Computed values

Q: What does r2SCAN+U give for TlNiSO₄ in P2₁/m?
A: The E(VB) − E(VB−1) in the spin channel of the valence-band maximum is 0.01 eV.

Q: What does r2SCAN give for a neutral vacancy on the Zn sublattice (next to 4 Rh and 4 Zn) in Sr₂Rh₅Zn₅ in Pmmm (24-atom cell, chemical potentials of the pure elements)?
A: The defect formation energy is 1.85 eV.

Q: What does PBEsol+DMFT at 600 K with a fixed double counting, paramagnetic give for CaYFe4Si4 in P4/mmm (double counting: fixed, bands: pbesol, kelvin: 600)?
A: The gap in the paramagnetic DMFT spectral function is 0.0 eV, the ratio of the DMFT effective mass to the band mass is 1.53, the Sommerfeld coefficient γ per formula unit from DMFT is 45.4 mJ/(mol K²), the largest PM-state long-lived site magnetic moment along one axis calculated with DMFT is 0.46 μ_B and the max. local √⟨m_z²⟩ (DMFT) is 1.73 μ_B.

Task: estimate the r2SCAN result for ScMg₂Pt₂ in Pmmn.
Answer: mean Bader basin volume V_Bader of Sc 11.1 Å3, mean Bader basin volume V_Bader of Mg 6.7 Å3 and mean Bader basin volume V_Bader of Pt 35.8 Å3